First-principles data

crystal; space group; case; functional; remark; net spin moment [μB per atom]
orthorhombic GdMnO3; -; -; HSE; -; 0.60
TlCrGeCl6; P312, no. 149; -; r2SCAN+U+rVV10; -; 0.00
AgMg2Nb2O8; P-1; -; r²SCAN; -; 0.00
nickel tin oxide NiSnO3; R3c, no. 161; -; HSE; not the ground state; 0.40
strontium chromium tantalum oxide Sr3CrTa2O9; P-3m1, no. 164; -; r2SCAN+U; -; 0.13
Mn2CuMoO6; R3; -; HSE; doubtful; 0.70
calcium-ferrite-type CaCo2O4; -; -; r2SCAN+rVV10; -; 0.00
strontium ruthenium oxide Sr2Ru3O8; C2/m, no. 12; (110) surface plane, 5.4 Å slab; AM05; -; 0.06
calcium manganese oxide CaMn8O16; Pc, no. 7; -; r2SCAN+U; -; 0.00
Fe7Ni5; Pmm2; -; GGA-PBEsol; -; 1.70
intermetallic Fe2NiPt3; P4/mmm, no. 123; -; r²SCAN; -; 1.39
CuMgMn3O8; C2/m; -; r2SCAN+U; -; 0.62